{"compound": "Cu2GeO3", "space_group": "#9", "method": "r²SCAN", "S_vib(50 K) [J/(mol K)]": 21.6, "S_vib(100 K) [J/(mol K)]": 57.0, "S_vib(200 K) [J/(mol K)]": 114.6, "S_vib(298 K) [J/(mol K)]": 158.4, "S_vib(600 K) [J/(mol K)]": 249.6, "S_vib(1000 K) [J/(mol K)]": 322.8}
{"compound": "RbSmC2O6", "space_group": "#15", "method": "r²SCAN", "S_vib(50 K) [J/(mol K)]": 26, "S_vib(100 K) [J/(mol K)]": 76, "S_vib(200 K) [J/(mol K)]": 157, "S_vib(298 K) [J/(mol K)]": 217, "S_vib(600 K) [J/(mol K)]": 348, "S_vib(1000 K) [J/(mol K)]": 460}